When H1 Na3 S1 (No. 167) is calculated with rev-vdW-DF2, the net magnetic moment is 0.00 μB/formula unit. We ran r²SCAN on kesterite CZGS (No. 82) and found that its net magnetic moment is 0.00 μB/formula unit. We ran GGA-PBEsol on Co4 Ir3 (No. 139) (remark: other calculations of this phase find no net moment) and found that its net magnetic moment is 6.16 μB/formula unit. When Dy1 O1 Si3 (No. 11) is calculated with r2SCAN+rVV10 (remark: 4f moments left out), the net magnetic moment is 0.00 μB/formula unit.